Q: What does r2SCAN give for FeSiB (#58)?
A: The heat of formation is 0.0 eV atom⁻¹.

Task: estimate the r2SCAN result for Zn2Pt3Sc (#164).
Answer: maximum ρλ over the transport axes 13.9 ×10⁻¹⁶ Ω m²

Q: What does r2SCAN+rVV10 give for CsKAuSb (P21/m)?
A: The stiffness coefficient c11 is 36.3 GPa, the stiffness coefficient c12 is 9.6 GPa, the stiffness coefficient c13 is 16.5 GPa, the stiffness coefficient c22 is 26.4 GPa, the stiffness coefficient c23 is 19.1 GPa and the stiffness coefficient c33 is 32.1 GPa.

Q: What does r2SCAN+rVV10 give for LiSc3Br8 (R-3m)?
A: The Sc local moment is 0.44 μB.

Task: estimate the r2SCAN result for Mo3Lu on amorphous SiO2 (remark: a learned potential made the glass).
Answer: Φm,eff 3.535 eV, vacuum work function of the electrode cleaved from the insulator 3.060 eV and unrelaxed W_sep 2.333 J/m2

Q: What does r2SCAN give for CoNi3Si8 (Pm-3m)?
A: The bulk modulus K is 177 GPa.

Task: estimate the r2SCAN result for ErCmS3 (#63).
Answer: effective electron mass in the a direction 0.41 m_e, electron effective mass me* along the b direction 0.73 m_e and electron effective mass along the c axis 0.76 m_e

Q: What does r2SCAN give for CsReF8 (cesium octafluororhenate(VII)) (#129)?
A: The phonon contribution to the Helmholtz free energy (T = 50 K) is 56 meV/atom, the phonon contribution to the Helmholtz free energy (T = 100 K) is 50 meV/atom, the phonon contribution to the Helmholtz free energy (T = 200 K) is 31 meV/atom, the phonon contribution to the Helmholtz free energy (T = 298 K) is 5 meV/atom, the phonon contribution to the Helmholtz free energy (T = 600 K) is -115 meV/atom and the phonon contribution to the Helmholtz free energy (T = 1000 K) is -329 meV/atom.

Task: estimate the r2SCAN+rVV10 result for C6H4N3Cl (#2).
Answer: stiffness coefficient c11 40.1 GPa, stiffness coefficient c12 5.2 GPa, stiffness coefficient c13 5.0 GPa, stiffness coefficient c22 21.5 GPa, stiffness coefficient c23 10.1 GPa and stiffness coefficient c33 46.1 GPa

Q: What does r2SCAN+rVV10 give for YRaBr5 (#15)?
A: The Bader partial charge averaged over Ra sites is 1.63 e, the Bader partial charge averaged over Y sites is 2.11 e and the Bader partial charge averaged over Br sites is -0.75 e.

Q: What does HSE06 give for UBi3Rb3S8 (#166)?
A: The calculated Eg is 2.2 eV.

Q: What does r2SCAN give for NiSmAs (#187)?
A: The stiffness coefficient c11 is 211 GPa, the stiffness coefficient c12 is 107 GPa, the stiffness coefficient c13 is 67.2 GPa, the stiffness coefficient c33 is 149 GPa and the stiffness coefficient c44 is 59.3 GPa.

Task: estimate the r2SCAN result for AgCu3P8 (#1).
Answer: heat of formation -0.1 eV atom⁻¹

Task: estimate the r2SCAN result for Er(OH)3 (erbium(III) hydroxide) (#176).
Answer: electric field gradient Vzz at O 12.7 ×10²¹ V/m², η of the EFG at O 0.05, magnitude of e²qQ/h at the O site 7.83 MHz, highest zero-field quadrupole resonance frequency of the O nuclei 2.35 MHz, electric field gradient Vzz at H 4.50 ×10²¹ V/m² and η of the EFG at H 0.01

Q: What does r2SCAN give for Sc2CoPt (P4/mmm)?
A: The ε2^inter(0.5 eV) is 15, the ε2^inter(0.75 eV) is 17, the ε2^inter(1 eV) is 16, the ε2^inter(1.25 eV) is 14, the ε2^inter(1.5 eV) is 14 and the ε2^inter(2 eV) is 13.

Q: What does HSE06 give for V2PdS5 (#12)?
A: The largest absolute integrated magnetization in any V atomic sphere is 0.82 μB.